First-principles data

1. film of Ga19In17N36 with mercury impurities (thickness = 700 nm, host doping = 1 × 10¹⁷/cm³): VASP (PBE) level above the valence edge 0.3783 eV, solar efficiency 20.5 %
2. C center in Al13Ga23N36: HSE06 with charge correction, and PBE+U band edges corrected to HSE06 level above the valence edge 1.235 eV